r2SCAN gives NaEuHfNbO6 (F-43m) a dNN(Nb–O) of 1.98 Å, a dNN(Hf–O) of 2.06 Å, a dNN(Eu–O) of 2.85 Å and a dNN(Na–O) of 2.85 Å.
r2SCAN gives Ca4Ag3Sn (Pmm2) a closest Ag–Ag contact distance of 2.88 Å, a dNN(Ag–Sn) of 2.96 Å, a dNN(Ca–Ag) of 3.14 Å and a dNN(Ca–Sn) of 3.21 Å.
r2SCAN predicts that Fe5Al (Cmmm) has a closest Fe–Fe contact distance of 2.43 Å and a dNN(Fe–Al) of 2.52 Å.
r2SCAN+rVV10 predicts that Sr(NH3)2Cl2 (C2/m) has a dNN(N–H) of 1.02 Å, a dNN(H–Cl) of 2.44 Å and a dNN(Sr–N) of 2.64 Å.
r2SCAN predicts that AgAu4Bi (P6/mmm) has a closest Au–Au contact distance of 2.77 Å and a dNN(Ag–Bi) of 2.97 Å.
r2SCAN+rVV10 predicts that C2H2KN5O2 (P2_1/c) has a dNN(C–H) of 1.08 Å, a dNN(O–N) of 1.24 Å, a dNN(C–N) of 1.31 Å, a closest N–N contact distance of 1.33 Å and a dNN(K–O) of 2.75 Å.
r2SCAN predicts that Mo3Rh5 (Amm2) has a closest Rh–Rh contact distance of 2.68 Å and a dNN(Mo–Rh) of 2.69 Å.
r2SCAN predicts that Cu6GaSn (P-6m2) has a closest Cu–Cu contact distance of 2.52 Å, a dNN(Cu–Ga) of 2.63 Å and a dNN(Cu–Sn) of 2.67 Å.
r2SCAN predicts that Fe4NiIr5 (C2/m) has a dNN(Fe–Ir) of 2.60 Å and a dNN(Ni–Ir) of 2.61 Å.
r2SCAN predicts that Pt3Bi2 (Ibam) has a dNN(Pt–Bi) of 2.70 Å and a closest Pt–Pt contact distance of 2.74 Å.
r2SCAN+rVV10 predicts that Cs4ZnO3 (P21/c) has a dNN(Zn–O) of 1.89 Å and a dNN(Cs–O) of 2.86 Å.
r2SCAN+rVV10 gives B1 LaP a dNN(La–P) of 3.03 Å.
r2SCAN predicts that RhCuZn6 (Pmm2) has a dNN(Cu–Zn) of 2.58 Å, a closest Zn–Zn contact distance of 2.60 Å and a dNN(Rh–Zn) of 2.62 Å.
r2SCAN predicts that C15 LaNi2 has a closest Ni–Ni contact distance of 2.58 Å and a dNN(La–Ni) of 3.03 Å.
r2SCAN+rVV10 predicts that PbCl6F2 (P-1) has a closest Cl–Cl contact distance of 2.00 Å, a dNN(Pb–F) of 2.25 Å and a dNN(Pb–Cl) of 2.36 Å.
r2SCAN predicts that MgGaAl3 (P2_1/m) has a dNN(Ga–Al) of 2.59 Å and a dNN(Mg–Ga) of 2.84 Å.
r2SCAN+rVV10 gives C6H10O6 (C2) a dNN(H–O) of 1.01 Å, a dNN(C–H) of 1.09 Å and a dNN(C–O) of 1.23 Å.
r2SCAN gives monoclinic TcO2 a dNN(Tc–O) of 1.96 Å.
r2SCAN+U predicts that Sr2NiIrO6 (P1) has a dNN(Ir–O) of 1.92 Å, a dNN(Ni–O) of 2.03 Å and a dNN(Sr–O) of 2.49 Å.
r2SCAN gives Ti6CoSn2 (P-62m) a dNN(Ti–Co) of 2.41 Å and a dNN(Ti–Sn) of 2.85 Å.
r2SCAN+rVV10 gives C22H16N2 (P-1) a dNN(C–H) of 1.08 Å, a closest C–C contact distance of 1.21 Å and a dNN(C–N) of 1.34 Å.
r2SCAN+U predicts that FePaF6 (Immm) has a dNN(Fe–F) of 2.05 Å and a dNN(Pa–F) of 2.19 Å.
r2SCAN+rVV10 predicts that Sn2P2Se6 (P2_1/c) has a dNN(P–Se) of 2.18 Å and a dNN(Sn–Se) of 2.87 Å.
r2SCAN predicts that Fe6Al2C (P4/mmm) has a dNN(Fe–C) of 1.92 Å, a closest Fe–Fe contact distance of 2.48 Å and a dNN(Fe–Al) of 2.59 Å.
r2SCAN predicts that Cd3O2F2 (P21/c) has a dNN(Cd–O) of 2.10 Å and a dNN(Cd–F) of 2.25 Å.
r2SCAN+rVV10 predicts that ordered Sr0.5Ca0.5Se (P6_3/mmc) has a dNN(Ca–Se) of 2.97 Å and a dNN(Sr–Se) of 3.11 Å.
r2SCAN predicts that Ag3InF7 (Cm) has a dNN(In–F) of 2.10 Å and a dNN(Ag–F) of 2.23 Å.
r2SCAN gives YRhBN (P4/nmm) a dNN(B–N) of 1.49 Å, a dNN(Rh–B) of 2.18 Å and a dNN(Y–N) of 2.28 Å.
r2SCAN+rVV10 gives Rb3AuCl6 (P2_1/c) a dNN(Au–Cl) of 2.31 Å, a closest Cl–Cl contact distance of 3.13 Å and a dNN(Rb–Cl) of 3.22 Å.
r2SCAN gives Nb3AuGa2 (Cmmm) a closest Nb–Nb contact distance of 2.75 Å and a dNN(Au–Ga) of 2.78 Å.
r2SCAN predicts that ScHf3Rh12 (P4/mmm) has a dNN(Hf–Rh) of 2.76 Å, a closest Rh–Rh contact distance of 2.76 Å and a dNN(Sc–Rh) of 2.76 Å.
r2SCAN gives BaPtIn2 (Cmcm) a dNN(Pt–In) of 2.79 Å and a dNN(Ba–Pt) of 3.25 Å.